DFT results

At the r2SCAN level, LiNiBC (P4/nmm) shows a frequency of the lowest Γ-point optical mode (negative values denote imaginary frequencies) of -67.39 cm^-1.
At the r2SCAN+rVV10 level, WCoSi (Cmcm) shows a V/N of 12 Å³/atom.